crystal & case & method & remark & metastable (0/-) acceptor level above the valence band [eV] \\
\hline
monoclinic HfO₂ & vacancy–Li defect pair (V_Hf–Liᵢ) & r2SCAN & the host may rearrange around v_Hf–Li_i(0) & 0.74 \\